{"formula": "Al3As2P", "sg": "P3m1, #156", "xc": "GFN1-xTB (tight binding)", "unit cell volume [Å³]": 129.1, "number of formula units Z": 1}
{"formula": "Al2CuPt3", "sg": "P3m1, #156", "xc": "PBEsol", "unit cell volume [Å³]": 85.81, "number of atoms in the cell": 6}
{"formula": "In2Ga2P3As", "sg": "Amm2", "xc": "vdW-DF-cx", "unit cell volume [Å³]": 385.7, "number of formula units Z": 2}
{"formula": "CHf3Zr3", "sg": "P1, #1", "xc": "HSE06", "unit cell volume (7 atoms) [Å³]": 145.6}
{"formula": "Al3AsS3", "sg": "Cm, #8", "xc": "MACE-MPA-0 (machine-learned potential)", "unit cell volume (Z = 2) [Å³]": 317.8}
{"formula": "Gd2O5Ru", "sg": "P42/m, #84", "xc": "r2SCAN", "unit cell volume [Å³]": 442.2, "number of formula units Z": 4, "volume per atom [Å³]": 13.82}
{"formula": "Al4Sr3Zn", "sg": "Pmmn, #59", "xc": "r2SCAN", "unit cell volume (Z = 2) [Å³]": 448.8}
{"formula": "CaGa5", "sg": "F-43m, #216", "xc": "PBE", "unit cell volume (24 atoms) [Å³]": 494.5}
{"formula": "MoSTe", "sg": "Imma, #74", "xc": "PBEsol", "unit cell volume [Å³]": 236.4, "number of formula units Z": 4, "volume per atom [Å³]": 19.70}
{"formula": "BaCr2O6V", "sg": "C2/m, #12", "xc": "r²SCAN+U", "unit cell volume [Å³]": 494.4, "number of formula units Z": 4}
{"formula": "AlGaInN6Sc3", "sg": "Cm, #8", "xc": "PBEsol", "unit cell volume [Å³]": 255.5, "number of atoms in the cell": 24}
{"formula": "Bi4I3Br", "sg": "Cm", "xc": "r²SCAN+rVV10", "unit cell volume [Å³]": 631.4, "number of atoms in the cell": 16, "volume per atom [Å³]": 39.46}